Calculations on Mg₃Nb₂O₈ (C2/m) with DFT-r2SCAN yield a conventional cell volume (26 atoms) of 304.7 Å³.
Calculations on Sn5STe4 (I4/mmm) with AM05 yield a conventional cell volume of 606.3 Å³ and a number of formula units Z of 2.
Calculations on RbLi2BP2 (I4/mmm) with LAK yield a conventional cell volume (Z = 2) of 259.0 Å³.
With r²SCAN+rVV10, we obtain for K₂GaAlSi₂ (P-6m2) a conventional cell volume (6 atoms) of 163.7 Å³.
Calculations on MgGa (Cmcm) with DFT-PBEsol yield a conventional cell volume of 158.4 Å³ and a number of formula units Z of 4.
Calculations on Mg₂Cu₃PtZn₆ (Imm2) with SevenNet-l3i5 (machine-learned potential) yield a conventional cell volume of 376.6 Å³ and a number of atoms in the cell of 24.
Calculations on AgAlO2 (Pna21) with DFT-r2SCAN yield a conventional cell volume (16 atoms) of 203.5 Å³.
With DFT-r2SCAN, we obtain for LaTaRu₂ (P4/mmm) a conventional cell volume of 74.76 Å³, a number of atoms in the cell of 4 and a volume per atom of 18.69 Å³.
Calculations on Pb₂GaNbO₆ (P4/mmm) with MACE-MPA-0 (machine-learned potential) yield a conventional cell volume (10 atoms) of 132.1 Å³.
With DFT-PBEsol, we obtain for SnCd4S3Se2 (C2/m) a conventional cell volume of 430.0 Å³, a number of formula units Z of 2 and a volume per atom of 21.50 Å³.
Calculations on Cd₂SeTe (P3m1) with DFT-HSE06 yield a conventional cell volume of 128.4 Å³ and a number of formula units Z of 1.
Calculations on Sr₄In₃Sn (Pmm2) with DFT-r2SCAN yield a conventional cell volume of 286.8 Å³ and a number of atoms in the cell of 8.
With DFT-PBEsol, we obtain for NaAgS (Cmme) a conventional cell volume of 283.0 Å³, a number of formula units Z of 4 and a volume per atom of 23.58 Å³.
Calculations on Fe3Ge (Fm-3m) with DFT-PBEsol yield a conventional cell volume of 178.6 Å³, a number of atoms in the cell of 16 and a volume per atom of 11.16 Å³.
Calculations on TaVSi (P-62m) with DFT-HSE06 yield a conventional cell volume of 132.2 Å³ and a number of formula units Z of 3.
With optPBE-vdW, we obtain for Ag3Cu3Pt (Cmcm) a conventional cell volume (28 atoms) of 425.7 Å³.
With MACE-MPA-0 (machine-learned potential), we obtain for Ti₃Fe₂Zn (P4/mmm) a conventional cell volume of 83.04 Å³, a number of atoms in the cell of 6 and a volume per atom of 13.84 Å³.
Calculations on TaFePtPd (I-4m2) with DFT (LDA) yield a conventional cell volume (8 atoms) of 112.1 Å³.
With PET-OMat-S (machine-learned potential), we obtain for PdFeTe₂ (P-3m1) a conventional cell volume of 78.21 Å³, a number of atoms in the cell of 4 and a volume per atom of 19.55 Å³.
With DFT (LDA), we obtain for rutile MgF2 (P42/mnm) a conventional cell volume of 62.30 Å³ and a number of formula units Z of 2.
With BEEF-vdW, we obtain for Sb₃AsS₂Se₄ (Cm) a conventional cell volume of 583.9 Å³ and a number of atoms in the cell of 20.
With PBE+U, we obtain for V₂S₃O₉ (P1) a conventional cell volume of 413.6 Å³ and a number of atoms in the cell of 28.
With rev-vdW-DF2, we obtain for Magnéli phase Ti₄O₇ a conventional cell volume of 232.1 Å³ and a number of formula units Z of 2.
Calculations on CsNa₂Sn₃Sb₃ (P3m1) with r²SCAN+rVV10 yield a conventional cell volume (Z = 1) of 309.7 Å³ and a volume per atom of 34.41 Å³.